At the DFT-PBEsol level, InSc2Sb (space group R-3m, rhombohedral) shows a unit-cell volume (hexagonal axes) of 296.0 Å³ and a number of formula units Z of 3.
At the DFT-r2SCAN level, tetragonal CsN3 (space group I4/mcm, tetragonal) shows a cell volume (Z = 4) of 349.4 Å³.
At the DFT-r2SCAN level, Bi6SbAs3Se4 (space group P1) (remark: doubtful: this method may have relaxed the cell to another structure than the given one) shows a volume of the conventional unit cell (Z = 1) of 426.6 Å³ and a volume per atom of 30.47 Å³.
At the PET-OMAD-S (machine-learned potential) level, Sc3AsTe2 (space group C2/c, monoclinic) shows a cell volume of 547.0 Å³ and a number of formula units Z of 4.
According to DFT-r2SCAN, ZnCP2 (space group I-42d, tetragonal) has a unit cell volume of 766.8 Å³ and a number of atoms in the cell of 32.
At the PET-MAD-S 1.6 (machine-learned potential) level, Mo4W2Nb (space group C2/m, monoclinic) shows a cell volume (14 atoms) of 225.4 Å³.
According to r²SCAN+rVV10, Y3Pt2Ga9 (space group Immm) has a unit cell volume of 505.7 Å³ and a number of atoms in the cell of 28.
According to SevenNet-l3i5 (machine-learned potential), FeSi (space group Pm-3m) has a unit cell volume of 21.41 Å³ and a number of formula units Z of 1.
According to DFT-r2SCAN, Co2La5 (space group C2/c, monoclinic) has a cell volume (28 atoms) of 800.2 Å³.
At the DFT-r2SCAN level, Cu2ZrSi2 (space group Fmmm, orthorhombic) shows a cell volume (20 atoms) of 285.1 Å³ and a volume per atom of 14.26 Å³.
At the r²SCAN+D3(BJ)-ATM level, Bi4MgO8 (space group P-1, triclinic) shows a conventional cell volume of 195.7 Å³ and a number of formula units Z of 1.
According to DFT-PBEsol, ordered CdSe0.2Te0.8 (space group I-4m2, tetragonal) has a volume of the conventional unit cell of 659.2 Å³ and a number of atoms in the cell of 20.
At the TM level, Ag2PdCa3 (space group P4/mmm, tetragonal) shows a unit cell volume of 140.5 Å³ and a number of formula units Z of 1.
At the r²SCAN+U+rVV10 level, CoSbF6 (space group P4/mmm) shows a unit-cell volume of 137.0 Å³ and a number of atoms in the cell of 8.
At the DFT-PBEsol level, Sc2SeS (space group R3m, rhombohedral) shows a volume of the unit cell (hexagonal axes) of 219.8 Å³ and a number of formula units Z of 3.
According to DFT (LDA), SnSi7 (space group Amm2, orthorhombic) has a unit cell volume of 336.4 Å³ and a number of formula units Z of 2.